monoclinic In3 S6 Sc1 (P21/m) / r2SCAN / unit cell volume (Z = 2): 419.8 Å³
InAs (Pa-3) / LDA / volume of the conventional unit cell (Z = 8): 400.9 Å³
cubic Br3 Li6 N1 (Fm-3m) / PBE / volume of the conventional unit cell (40 atoms): 730.8 Å³
orthorhombic Ge1 N8 Ra1 Si5 (Pmn21) / HSE06 / cell volume V: 372.3 Å³ / number of formula units Z: 2